Computed values

Compound, Theory, Remark, Piezoelectric strain coefficient (d14) [pC/N], Piezoelectric strain coefficient (d15) [pC/N], Piezoelectric strain coefficient (d31) [pC/N], Piezoelectric strain coefficient (d36) [pC/N]
defect chalcopyrite HgIn2Te4, r2SCAN+rVV10 and r2SCAN, signs depend on the cell's orientation, 9.6, -0.5, 0.6, 10.9